crystal, space group, system, functional, remark, result, measured
Cs3GaTe3, C2/m, -, r2SCAN+rVV10, -, mean atoms-in-molecules (AIM) charge on Cs 0.76 e; mean atoms-in-molecules (AIM) charge on Ga 0.70 e; mean atoms-in-molecules (AIM) charge on Te -1.00 e, -
Ba3Hf2O5S2, I4/mmm, hole transport, HSE06 + SOC, -, peak thermoelectric power factor per relaxation time at 300 K 40 ×10¹⁰ W/(m K² s); peak thermoelectric power factor per relaxation time at 600 K 73 ×10¹⁰ W/(m K² s); peak thermoelectric power factor per relaxation time at 900 K 92 ×10¹⁰ W/(m K² s), -
Ni3Pd2Pt2, Cmmm, on the lattice of Co2Pt2Ni3, PBEsol, -, net magnetic moment μ 0.40 Bohr magnetons per atom, -
MgZrN2, I41/amd, (001) surface, the study of adsorption in HSE06 (starting from r2SCAN's structures), at this coverage, hydrogen adsorption energy calculated with the HSE06 hybrid functional 0.17 eV, -
AuBa2Bi3, Pmm2, -, r2SCAN+rVV10, -, intensity reflection coefficient at 450 nm 42 %; intensity reflection coefficient at 550 nm 43 %; intensity reflection coefficient at 633 nm 45 %; intensity reflection coefficient at 650 nm 44 %, -
orthorhombic Br3CsPb, Pnma, -, PBE0, -, orientation-averaged shear modulus G 6.98 GPa; orientation-averaged Young's modulus 18.5 GPa; ν_iso 0.328; elastic stiffness c11 28.5 GPa; elastic stiffness c12 10.6 GPa; elastic stiffness c13 16.8 GPa, Young's modulus 15.8 GPa
NiAs-type ScTe, P63/mmc, +2% uniaxial strain along [1-100], HISS, -, calculated VBM–CBM gap 0.00 eV, -
huntite-type B4Cr3GdO12, -, at 300 K, r2SCAN+U, -, a-axis lattice thermal conductivity 7.3 W/(m K); κL along b 7.3 W/(m K); lattice thermal conductivity along [001] 8.7 W/(m K), -
Cl10Sc7, C2/m, -, r²SCAN, -, ratio of bulk to shear moduli (K/G) 1.43; vl 3.72 km/s; S-wave velocity VS 2.24 km/s; vm 2.48 km/s; Debye temperature 254 K; amorphous limit of the lattice thermal conductivity 0.54 W/(m K), -
C28H22N4O2, P-1, -, r2SCAN+rVV10, -, ΔEf -0.03 eV/atom, -
Na3GdI3Br3, Cm, -, r2SCAN+rVV10, -, crystallographic density Dx 4.14 g/cm³; formation energy ΔEcp relative to the most competing phases 25 meV per atom; cohesion energy 3.35 eV/atom, -
MnO4V2, Fd-3m, -, PBE+D3, D3 may have made this false, bulk elastic modulus 172 GPa, -
CsGa2I8In, R-3, -, r2SCAN+rVV10, -, number of 5p electrons per cesium atom in filled states 6.0; centre of gravity of the occupied Cs 5p states with respect to the top of the valence band -7.89 eV; number of 5s electrons per indium atom in filled states 2.0; centre of gravity of the occupied In 5s states with respect to the top of the valence band -2.55 eV; number of 5p electrons per indium atom in filled states 1.0; number of 4s electrons per gallium atom in filled states 1.1, -
RhZn, C2/m, -, r²SCAN, -, bandwidth of hyperbolic dispersion 0.00 eV; mean imaginary part of the interband dielectric function from 800 to 2500 nm 39, -
F6MgSn, P312, -, HSE06, doubtful: it includes the strain energy of another functional's geometry, ΔEf -3.01 eV/atom, -
Ag2GeO6Sc2, C2/m, -, r²SCAN, -, phonon free energy at 50 K 63 meV per atom; phonon free energy at 100 K 61 meV per atom; phonon free energy at 200 K 50 meV per atom; phonon free energy at 298 K 32 meV per atom; phonon free energy at 600 K -61 meV per atom; phonon free energy at 1000 K -239 meV per atom, -
B3O6Sc, C2, -, r²SCAN, -, crystallographic density Dx 2.51 g/cm³; formation energy ΔEcp relative to the most competing phases 42 meV per atom; cohesion energy 6.84 eV/atom, -
Al6InN7, R3m, +0.5% uniaxial strain along [0001], r²SCAN, -, "softest optical mode frequency at q = 0 (negative if unstable) 69.21 cm-1; orientationally averaged electronic relative permittivity εr,∞ 4.669; isotropically averaged refractive index n(λ → ∞) 2.161", -
C2H7GdO8S, P-1, -, r2SCAN+rVV10, -, spin splitting between the valence band edges 0.03 eV; conduction band edge splitting ΔEc between spin channels 0.68 eV, -
Al0.44Si0.26B0.18Mg0.12O1.389N0.121 glass, -, -, r²SCAN, a learned potential made the glass, static dielectric constant 6.937, -
Ge6Os7U4, Im-3m, -, r²SCAN, -, U 6d partial density of states at the Fermi level per eV per U atom 0.43; U 5f partial density of states at the Fermi level per eV per U atom 2.63; Os 5d partial density of states at the Fermi level per eV per Os atom 0.62; Ge 4s partial density of states at the Fermi level per eV per Ge atom 0.011; Ge 4p partial density of states at the Fermi level per eV per Ge atom 0.18, -
BaMnRhO6, P312, at 300 K, r²SCAN, -, median speed of the phonons responsible for heat conduction along the easiest heat-flow direction 2.0 km/s; median phonon scattering time for heat-carrying modes in the direction of best heat conduction 6.2 ps, -
YCuZnAs2, P3m1, at 300 K, r²SCAN, -, phonon frequency below which 50% of the heat is carried 45 cm-1; phonon frequency below which 90% of the heat is carried 90 cm-1, -
rhombohedral CaSnF6(11-20) on tetragonal YPO4(110), -, -, r2SCAN+rVV10 with HSE06 band edges, -, valence band offset of the film with respect to the substrate -2.70 eV; conduction band offset of the film with respect to the substrate -2.60 eV, -
hexagonal TaB2(0001) grown on trigonal PtS2(0001), -, -, r2SCAN+rVV10, -, shortest nearest-neighbour distance across the interface 2.43 Å; dipole potential step across the interface -0.575 eV, -
PdCaF6, R-3, -, mBJ, -, calculated direct band gap 3.871 eV, -
baddeleyite-type ZrO2(−111)–Au(111) interface, -, -, r2SCAN+rVV10, -, separation between the metal and substrate slabs 2.08 Å, -
Cu2Mg3Ni, Cmmm, -, r²SCAN, -, elastic shear modulus 36.3 GPa; Young modulus 95.0 GPa; lateral contraction ratio ν 0.31; crystallographic density Dx 4.88 g/cm³; bulk modulus −V(∂P/∂V) 83.2 GPa; elastic anisotropy index Aᵁ 4.4, -
F6PbSn, R-3, -, r²SCAN, -, convex hull distance ΔE_hull 16 meV per atom; cohesion energy 4.10 eV/atom; crystallographic density Dx 5.28 g/cm³; energy of formation including the spin-orbit interaction -2.626 eV/atom, -
HfMgSc6, P4/mmm, -, r²SCAN, -, unscreened plasma frequency 1.67 eV; Fermi-surface rms average of vF 1.63 ×10⁵ m/s; ρλ 32.1 ×10⁻¹⁶ Ω m²; lowest Drude plasma frequency 1.41 eV; largest principal plasma frequency 1.79 eV; ρ0λ along the best axis 28.3 ×10⁻¹⁶ Ω m², -
zinc blende Si0.5Ge0.5, -, "+2% uniaxial strain along [001], other dimensions held", rSCAN, -, harmonic mean of the directional hole effective masses 0.151 m₀; ΔE vs. the undeformed cell 3.911 meV per atom; tension-positive uniaxial stress 2.928 GPa, -
Al3Ca3Ge2Pd, P-62m, -, PBEsol, -, softest optical mode frequency at q = 0 (negative if unstable) 108.5 cm-1, -